Computed values

r²SCAN with HSE06 band edges gives Mo2C on Si(001) (remark: this method failed its lab check) an n-type barrier height of 0.42 eV and a p-type barrier height of 0.70 eV. r²SCAN+rVV10 with HSE06 band edges predicts that the hexagonal C (0001)/Au2O3 (110) interface (remark: this method failed a lab check: a barrier's change between two metals on one substrate) has an n-type barrier height of 1.28 eV and a p-type barrier height of 1.22 eV. r²SCAN with HSE06 band edges gives a LaSe/c-BN (001) Schottky junction (remark: this method failed its lab check) an n-type barrier height of 3.43 eV and a p-type barrier height of 2.35 eV. r²SCAN+rVV10 with HSE06 band edges gives monolayer MoSSe (Se side down) on RhTe2 (remark: this method failed a lab check: a barrier's change between two contacts, against spectra) an n-type barrier height of 1.17 eV and a p-type barrier height of 0.780 eV. r²SCAN with HSE06 band edges predicts that a LaSi2/AlGaAs2 (001) Schottky junction (remark: this method failed a lab check: a barrier's change between two contacts on one III–V crystal; this method failed a lab check: a barrier's change between two nitrides or other such compounds on Si or Ge) has an n-type barrier height of 1.00 eV and a p-type barrier height of 0.74 eV. r²SCAN with HSE06 band edges predicts that In on BP(001) (remark: this method failed a lab check: a barrier's change between two contacts on one III–V crystal; this method failed a lab check: a barrier's change between two nitrides or other such compounds on Si or Ge) has an n-type barrier height of 1.06 eV and a p-type barrier height of 0.89 eV. r²SCAN with HSE06 band edges predicts that C49-TiSi2 on Si(110), with segregated Zr (remark: this method failed its lab check) has an n-type barrier height of 0.40 eV and a p-type barrier height of 0.72 eV. r²SCAN with HSE06 band edges gives a NiSi/Si (110) Schottky junction an n-type barrier height of 0.502 eV and a p-type barrier height of 0.617 eV. Experimentally, NiSi on Si has a Schottky barrier for electrons of 0.69 eV (reacted at 430 C) and a Schottky barrier for holes of 0.45 eV (p-type). r²SCAN+rVV10 with HSE06 band edges gives Fm-3m ScS(100) on I-4 ZnIn2Se4(100) (remark: this method failed a lab check: a barrier's change between two metals on one substrate) an n-type barrier height of 0.16 eV and a p-type barrier height of 1.65 eV. r²SCAN with HSE06 band edges predicts that MgAg on O-terminated diamond(110) (remark: this method failed its lab check) has an n-type barrier height of 2.90 eV and a p-type barrier height of 2.40 eV. r²SCAN with hybrid band edges predicts that amorphous Ta0.6Ti0.4O1.67N0.42 on GaN (remark: a learned potential made the glass; this method failed a lab check: barrier for electrons) has a conduction band offset of Ta0.6Ti0.4O1.67N0.42 with respect to GaN of 0.686 eV. r²SCAN+rVV10 with HSE06 band edges predicts that the cubic TaN (100)/BaHfN2 (001) interface (remark: this method failed a lab check: a barrier's change between two metals on one substrate) has an n-type barrier height of 1.42 eV and a p-type barrier height of 0.722 eV. r²SCAN+rVV10 with HSE06 band edges predicts that monolayer TiS3 on Ni(110) (remark: the sheet didn't stay whole; this method failed a lab check: a barrier's change between two contacts, against spectra) has an n-type barrier height of 0.253 eV and a p-type barrier height of 0.862 eV. r²SCAN+rVV10 with HSE06 band edges gives the rock-salt NbN (100)/GaO2H (100) interface (remark: this method failed a lab check: a barrier's change between two metals on one substrate) an n-type barrier height of 1.52 eV and a p-type barrier height of 4.01 eV. r²SCAN with HSE06 band edges gives a Sc5Pb3/GaN (0001) Schottky junction (remark: this method failed its lab check) an n-type barrier height of 0.49 eV and a p-type barrier height of 2.67 eV. r²SCAN+rVV10 with HSE06 band edges gives the Fe3Al2Si4 (010)/tetragonal BaTiO3 (110) interface (remark: this method failed a lab check: a barrier's change between two metals on one substrate) an n-type barrier height of 0.03 eV and a p-type barrier height of 3.26 eV.